Calculated properties

rhombohedral Ga4 Pd2 Rh1 Y1 (#166) / DFT (r2SCAN) / atomic volume 16.8 Å^3/atom
amorphous In2O3-SnO2-ZnO-SiO2 (molar ratio 37:32.9:19.2:11) / r2SCAN+rVV10 (remark: a learned potential made the glass; this method failed its lab check; its conductivities tend to be low) / κ_AF at 100 K 0.418 W/(m K) / κ_AF at 150 K 0.546 W/(m K) / κ_AF at 200 K 0.632 W/(m K) / κ_AF at 250 K 0.691 W/(m K) / κ_AF at 400 K 0.781 W/(m K) / κ_AF at 500 K 0.807 W/(m K)
monoclinic Ir1 Ni1 Te4 (#10) / r2SCAN+rVV10 / absorption cross section per particle volume (C_abs/V) for a small sphere immersed in water, 400 to 700 nm 18 μm²/μm³ / absorption cross section per particle volume (C_abs/V) for a small sphere immersed in water, 700 to 1350 nm 4.7 μm²/μm³
monoclinic Ca2 Fe1 N2 (#12), at a temperature of 600 K / DFT (r2SCAN) / third-order force as a percentage of the second-order force for classical thermal displacements 25 / percent of heat-carrying phonon scattering due to four-phonon processes 9 / percentage of lattice thermal conductivity from wave-like tunnelling 8
monoclinic Al1 B1 P1 Sb1 (#6), (001)-plane biaxial strain: -3%, cell clamped out of plane / hybrid DFT (HSE06) / calculated energy band gap 0.00 eV
tetragonal Hf4 Mo1 Zn3 (#123) / DFT (r2SCAN) / incompressibility 129 GPa
monoclinic Co1 Ga3 Y2 (#8) / DFT (r2SCAN) / worst-axis resistivity scaling figure of merit ρ_0 × λ 46.7 ×10⁻¹⁶ Ω m²
Al0.1875Ga0.8125P/Zn0.875Mg0.125S on Al0.1875Ga0.8125P(110) / HSE06 + SOC (remark: this method failed a lab check: barrier for electrons) / conduction-band edge of Zn0.875Mg0.125S above that of Al0.1875Ga0.8125P -0.006 eV
orthorhombic Be2 Cd1 S2 Se1 (#36) / DFT-PBEsol / static relative permittivity 9.5
Bi12SiO20 (I23), P on Si's site / r2SCAN with HSE06 band edges / E(0/+) - E_VBM 3.60 eV / E_CBM - E(0/+) 0.01 eV
monoclinic Cl4 Hg1 Ti2 (#12), at a pressure of 1.5 GPa / rVV10 / lowest zone-center optical phonon frequency (negative if imaginary) 15.92 cm^-1
YCrIrO6 (P-31c) / r2SCAN + SOC / orbital contribution to the Cr magnetic moment with spins oriented along the c axis -0.073 Bohr magnetons / orbital moment μ_L of Cr with magnetisation parallel to [1 −1 0] -0.066 Bohr magnetons
triclinic C4H16B2N2 (#2) / r2SCAN+rVV10 / elastic stiffness constant C45 1.5 GPa / elastic stiffness constant C46 0.0 GPa / elastic stiffness constant C56 -0.2 GPa
tetragonal Ga1 Hf4 Si1 (#124) / DFT (r2SCAN) / incompressibility 137 GPa
RbKZnSe (F-43m) / AM05 / atomic volume 30.7 Å^3/atom
tetragonal Al2 Co3 Nb1 (#123) / DFT (r2SCAN) / incompressibility 161 GPa